C14H10Br2HgN4S2 (C2/c) | r2SCAN+rVV10 shifted to the HSE06 gap | refractive index at long wavelengths: 1.88 | electronic permittivity: 3.54 | refractive index at 589 nm: 1.94 | birefringence at long wavelengths: 0.138 | birefringence at 589 nm: 0.169 | Abbe number: 19
Y2PtGa (P4/mmm) | r²SCAN | states at the Fermi level per eV per atom of its element (Y 4d): 0.48 | states at the Fermi level per eV per atom of its element (Pt 5d): 0.23 | states at the Fermi level per eV per atom of its element (Ga 4s): 0.046 | states at the Fermi level per eV per atom of its element (Ga 4p): 0.36
SiTe, Al substitutional on Si in a sheet, on 1 of 18 sublattice sites | r²SCAN (remark: doubtful) | work function: 4.6 eV
monolayer ZrNCl on Co(0001) | r2SCAN+rVV10 | unrelaxed work of separation: 0.338 J/m² | spacing: 3.292 Å | work function of the contact: 5.222 eV | change of vacuum level on adding the sheet: -0.428 eV
56TiO2–44ZrO2 glass (mol%) | r2SCAN+rVV10 (remark: a learned potential made the glass) | harmonic heat capacity (100 K): 0.198 J/(g K) | harmonic heat capacity (150 K): 0.325 J/(g K) | harmonic heat capacity (200 K): 0.426 J/(g K) | harmonic heat capacity (250 K): 0.502 J/(g K) | harmonic heat capacity (300 K): 0.558 J/(g K) | harmonic heat capacity (400 K): 0.628 J/(g K)
B5PAs4 (R3m) | r²SCAN | computed band gap: 1.3 eV
Ba2Ca6Pt (Fm-3m) | r²SCAN | magnetic moment: 0.1 μB/atom
Pt3Pd (I4/mmm), +3% biaxial strain in the (001) plane | AM05 | computed band gap: 0.0 eV
PtIn8O8 (Fm-3m) | r²SCAN | distance to the next valence band: 0.00 eV
CsMn2O4 (Pmmn) | r2SCAN+U shifted to the HSE06 gap | refractive index at 589 nm (along a): 2.29 | refractive index at 589 nm (along b): 1.97 | refractive index at 589 nm (along c): 2.21
HoCoSi2 (Cmcm), (131) surface, no spin | r²SCAN | work function: 4.1 eV
Li2Sn(OH)6·2H2O (P21/c), electrons | HSE06 + spin-orbit coupling | highest power factor over relaxation time (300 K): 3.0 ×10¹⁰ W/(m K² s) | highest power factor over relaxation time (600 K): 8.3 ×10¹⁰ W/(m K² s) | highest power factor over relaxation time (900 K): 15 ×10¹⁰ W/(m K² s)
Al3BAs3Sb (P3m1) | MACE-MPA-0 (machine-learned potential) (remark: without LO-TO splitting) | highest zone-center phonon: 427 cm-1
MgCd4Te5 (I-4m2) | r2SCAN+rVV10 | highest phonon frequency: 281 cm-1 | highest longitudinal phonon frequency at gamma: 281 cm-1
BaGdAgSeS2 (Cmcm) | r2SCAN+rVV10 | energy above hull: 27 meV/atom | cohesive energy: 4.94 eV/atom | density: 5.91 g/cm³
Ba2Pt6SnGe (C2/m), neutral interstitial H, vs. pure elements, 30 atoms/cell | GGA-PBEsol | formation energy: -0.1 eV